Computed values

Crystal & Space group & Theory & Result \\
\hline
cyclohexasulfur (S) & - & rev-vdW-DF2 & unit-cell volume (hexagonal axes, 18 atoms) 406.4 Å³ \\
CaPbTi$_{2}$O$_{6}$ & I$\bar{4}$2m, No. 121 & SevenNet-0 (machine-learned potential) & unit-cell volume 240.5 Å³; number of atoms in the cell 20 \\
KZnAuSe$_{2}$ & Cmme, No. 67 & DFT (PBEsol) & unit-cell volume (Z = 4) 520.4 Å³ \\
CdZn$_{3}$S$_{4}$ & Amm2, No. 38 & MACE-MPA-0 (machine-learned potential) & unit-cell volume (16 atoms) 346.2 Å³ \\
Zr$_{2}$CuAl & I4/mmm, No. 139 & r2SCAN meta-GGA & unit-cell volume 146.1 Å³; number of formula units Z 2 \\
Ca$_{3}$TaN$_{3}$ & Cmcm, No. 63 & DFT (PBEsol) & unit-cell volume 467.5 Å³; number of atoms in the cell 28 \\
BeZnTe$_{2}$ & R3m, No. 160 & r2SCAN meta-GGA & unit-cell volume (hexagonal axes, 12 atoms) 307.1 Å³ \\
SnGe2O4 & P42/mbc & r2SCAN meta-GGA & unit-cell volume 422.2 Å³; number of atoms in the cell 28; volume per atom 15.08 Å³ \\